DFT results

formula; space group; system; expt.; method; calculated band gap [eV]
ye'elimite (Ca4Al6O12(SO4)); I-43m; -; -; HSE; 6.47
Sc2S2Te; Immm; -; -; HSE; 1.62
InGaAlAs3; Cc; -; -; SCAN0; 2.26
Ni3Sb4; C2/m; -; -; r²SCAN; 0.00
rock-salt EuO; -; on the r2SCAN structure; band gap 1.12 eV; HISS; 0.54
NbSb6O12; R-3; on the lattice of NbBi6O12; -; HSE; 0.00
Cu2CdHfSe2Te2; Fmm2; on the lattice of Cu2CdTiSe2Te2; -; HSE; 1.55
zinc-blende CdS; F-43m; -; band gap 2.42 eV (sphalerite, 298 K); AM05; 1.06
NaSr2InI2Br4; P1; -; -; GGA-PBEsol; 3.21
C18H8B2N4O4; P-1; -; -; r2SCAN+rVV10; 0.54
AlGe3MoN5; P-1; -; -; r²SCAN; 0.49
TlCr2Br6; P-31m; -; -; HSE; 0.20
chalcopyrite CuGaTe2; I-42d; -; band gap 1.18 eV (chalcopyrite); HSE; 1.39
LaNi3PtGa6; Amm2; -; -; AM05; 0.00
BiRhI6; C2; -2.25% uniaxial strain along [100], other dimensions held; -; r2SCAN+D3(BJ); 1.20
NaLiNi2F6; R3; -; -; r2SCAN+U; 5.13
Ta3O7F; Cmmm; -; -; r²SCAN; 1.94
ZnTe; F-43m; on the r2SCAN+rVV10 structure; band gap 2.28 eV (298 K); G0W0@HSE06; 2.82
K2NaTaTe4; I-42m; -; -; r2SCAN+rVV10; 1.30
HfPtS4; C2/m; -; -; RS-DDH; 1.25
Ba2CaMgCd2Sb2As2; Cm; -; -; revTPSS; 0.35
Cs2YPaSe4; P2/m; -; -; r2SCAN+rVV10; 0.00
SrLa2CSn; P4/mmm; -; -; HSE; 0.00
Ge3N4; P31c; +2.4% uniaxial strain along [11-20]; -; PBEsol0; 4.30